First-principles data

formula; space group; functional; energy of formation [eV per atom]
monoclinic BiSb3Se4Te2; Cm; r2SCAN+D3(BJ)-ATM; -0.23
orthorhombic CsMnCl3·2H2O; Pcca; r2SCAN+U; -1.49